Computed values

CrSiO7Te (space group R3, rhombohedral)
functional: r2SCAN+rVV10
density: 3.33 g/cm³
energy above competing phases: 133 meV/atom
cohesive energy: 4.97 eV/atom

In2BaC2 (space group P-3m1, trigonal)
functional: r2SCAN
density: 6.77 g/cm³
energy above competing phases: 912 meV/atom
cohesive energy: 3.89 eV/atom

Mo3W25GeAs (space group P4mm, tetragonal)
functional: r2SCAN
density: 17.60 g/cm³
energy above competing phases: 30 meV/atom
cohesive energy: 7.44 eV/atom
states at Fermi level: 0.43 per eV per atom

amorphous Ta58Hf26Zn9Nb7 oxide
functional: r2SCAN+rVV10
remark: a learned potential made the glass
density: 7.694 g/cm³
Young's modulus: 100.715 GPa
mean coordination of the cations: 5.730
mean bond length: 2.009 Å
formation energy: -3.095 eV/atom

Nb7B4C4 (space group Immm)
functional: r2SCAN
density: 7.51 g/cm³
energy above competing phases: -5 meV/atom
cohesive energy: 7.42 eV/atom
states at Fermi level: 0.19 per eV per atom

IrAsS (space group R3m)
functional: r2SCAN+D4
density: 9.04 g/cm³
energy above competing phases: 331 meV/atom
measured: IrAsS (pyrite type, Pa-3): density = 10.23 g/cm³ (298 K, X-ray density)

Ti2Zr2ZnCa3O12 (space group P4_2, tetragonal)
functional: r2SCAN
density: 4.65 g/cm³
cohesive energy: 6.43 eV/atom

orthorhombic platinum monogermanide
functional: r2SCAN+rVV10
density: 13.71 g/cm³
energy above competing phases: -36 meV/atom
cohesive energy: 5.57 eV/atom
states at Fermi level: 0.23 per eV per atom

RhInSb2 (space group P21/c)
functional: r2SCAN+rVV10
density: 8.24 g/cm³
energy above competing phases: 54 meV/atom
cohesive energy: 3.89 eV/atom
states at Fermi level: 0.18 per eV per atom

AgPd2Ni (space group P4/mmm, tetragonal)
functional: r2SCAN
density: 10.86 g/cm³
energy above competing phases: 28 meV/atom
cohesive energy: 3.95 eV/atom
states at Fermi level: 0.61 per eV per atom

CoYbFrSe3 (space group Cmcm, orthorhombic)
functional: r2SCAN+rVV10
density: 6.51 g/cm³
formation energy with spin-orbit coupling: -1.336 eV/atom

AlLaS3 (space group Pm-3m, cubic)
functional: r2SCAN
density: 4.301 g/cm³
mean distance to the nearest neighbour: 2.523 Å
lattice constant a: 4.660 Å
mean distance from the S site to its 2 nearest neighbours: 2.330 Å